[DFT (r2SCAN)] Li3 Pu3 S8 V1 (R-3m): Pu atomic magnetic moment μ(Pu) = 4.51 μ_B, V atomic magnetic moment μ(V) = 1.77 μ_B
[hybrid DFT (HSE06)] InGaS3 (Cmc21), interstitial S: (2+/+) level relative to the valence band maximum = 0.69 eV, (2+/+) level's depth below the conduction band minimum = 2.08 eV, (+/0) level relative to the valence band maximum = 0.92 eV, (+/0) level's depth below the conduction band minimum = 1.85 eV, (0/2-) level relative to the valence band maximum = 2.62 eV, (0/2-) level's depth below the conduction band minimum = 0.15 eV
[r2SCAN + spin-orbit coupling] Cd1 S2 Zn1 (P-4m2), valence-band holes: absolute Seebeck coefficient S(T = 300 K) at doping level N = 1e+18 cm⁻³ = 543 μV/K, absolute Seebeck coefficient S(T = 300 K) at doping level N = 1e+19 cm⁻³ = 348 μV/K, absolute Seebeck coefficient S(T = 300 K) at doping level N = 1e+20 cm⁻³ = 170 μV/K, absolute Seebeck coefficient S(T = 300 K) at doping level N = 1e+21 cm⁻³ = 68 μV/K
[DFT (r2SCAN)] C2 Nb1 Ta1 (P4/mmm): superconducting pairing gap = 2.3 meV, relative spread of SC gap values = 28 %, London magnetic penetration depth = 35 nm, coherence length ξ = 42 nm, Sommerfeld constant γ including the electron-phonon factor (1 + λ) = 6.1 mJ/(K² mol of formula units), spin-summed density of states at the Fermi energy = 0.33 per eV per atom
[r2SCAN with HSE06 band edges] ZrO2 (P42/nmc), interstitial Cu (remark: further charges may be stable): (3+/2+) level relative to the valence band maximum = 1.46 eV, (3+/2+) level's depth below the conduction band minimum = 4.25 eV, (2+/+) level relative to the valence band maximum = 2.23 eV, (2+/+) level's depth below the conduction band minimum = 3.47 eV, (+/-) level relative to the valence band maximum = 5.02 eV, (+/-) level's depth below the conduction band minimum = 0.68 eV
[DFT (r2SCAN)] Co2 Hf1 Si2 (I4/mmm), +3% (100) biaxial strain: V/N = 13.5 Å^3/atom
[DFT (r2SCAN)] Hf3 N1 Pd2 (Cmmm): V/N = 16.1 Å^3/atom
[r2SCAN+rVV10] AgMg(110) on Zr-ended CaZrO3(010) (orthorhombic perovskite structure) (remark: this method failed a lab check: a work of adhesion's change between two substrates): interfacial cleavage energy = 1.09 J m⁻², work of adhesion (limited to the metal's work of cohesion) = 1.09 J m⁻², contact angle (CA) = 90 deg
[r2SCAN+rVV10] KBr(100)/PbTe(100), fit 2: work of separation (WoS) = 0.240 J m⁻², minimum atom–atom distance between film and substrate = 3.33 Å, dipole-induced potential shift at the interface = -0.418 eV
[hybrid DFT (HSE06)] Cr3 Cs2 K1 Te6 (C2/m): calculated band gap = 0.74 eV
[r2SCAN+U] Na3 Ni5 O10 (P-1): NN Ni–O separation = 1.85 Å, NN Na–O separation = 2.32 Å
[DFT (r2SCAN)] Hg1 Mg1 S2 (Pmc2_1): calculated Eg of the non-polar reference phase = 0.91 eV